EAM (force field) predicts that Fe4Co5Ni (Cmmm, no. 65) has a unit cell volume of 226.1 Å³, a number of atoms in the cell of 20 and a volume per atom of 11.30 Å³. MACE-MPA-0 (machine-learned potential) gives LiBiSn2O6 (R3, no. 146) a unit cell volume (hexagonal axes, 30 atoms) of 389.1 Å³.